| crystal | symmetry | theory | remark | E_above_hull [meV atom⁻¹] | density ρ [g/cm³] |
|---|---|---|---|---|---|
| CsHoIn₂Br₆ | R3 | r2SCAN+rVV10 | 4f levels left out | 71 | 4.43 |